DFT-HSE06 run on α-GaN, manganese-for-gallium substitution paired with a scandium-for-gallium substitution finished: (+/2+) double donor level above the valence band = 0.44 eV, (+/2+) double donor level below the conduction band = 2.76 eV, (0/+) donor level above the valence band = 0.87 eV, (0/+) donor level below the conduction band = 2.33 eV, (−/0) acceptor level above the valence band = 1.67 eV, (−/0) acceptor level below the conduction band = 1.53 eV
DFT-HSE06 run on RhGeTe (Pbca, no. 61), missing germanium atom finished: (−/0) acceptor level above the valence band = 0.57 eV, (−/0) acceptor level below the conduction band = 0.09 eV, (2−/−) double acceptor level above the valence band = 0.64 eV, (2−/−) double acceptor level below the conduction band = 0.03 eV
DFT-HSE06 run on strontium calcium bismuth nitride (SrCa2BiN) (P4/mmm, no. 123), lanthanum-for-calcium substitution finished: (0/+) donor level above the valence band = 0.83 eV, (0/+) donor level below the conduction band = 0.00 eV
PBE0 run on monoclinic ZrO2, carbon-for-oxygen substitution paired with an yttrium-for-zirconium substitution finished: (2+/3+) triple donor level above the valence band = 3.41 eV, (0/2+) transition level above the valence band = 3.55 eV, (−/0) acceptor level above the valence band = 3.72 eV, (3−/−) transition level above the valence band = 3.76 eV
DD-RSH-CAM run on scheelite-type LaAsO4, magnesium-for-lanthanum substitution (remark: further charges may be stable) finished: (−/+) transition level above the valence band = 2.30 eV, (−/+) transition level below the conduction band = 5.73 eV
DFT-HSE06 run on AgVO3·H2O (Pnma, no. 62), silicon-for-vanadium substitution (remark: further charges may be stable) finished: (−/0) acceptor level above the valence band = 0.94 eV, (−/0) acceptor level below the conduction band = 2.40 eV
r2SCAN with HSE06 band edges run on calcium yttrium oxide (CaY2O4) (Cmcm, no. 63), missing oxygen atom, Wyckoff position 4c at (0, 0.47, 0.25) (remark: further charges may be stable) finished: (+/2+) double donor level above the valence band = 3.01 eV, (+/2+) double donor level below the conduction band = 1.71 eV, (0/+) donor level above the valence band = 4.41 eV, (0/+) donor level below the conduction band = 0.31 eV
DFT-r2SCAN run on cubic diamond (C), substitutional sulfur paired with a carbon self-interstitial (remark: the host may rearrange around S_C–C_i(0)) finished: (0/+) donor level above the valence band = 0.43 eV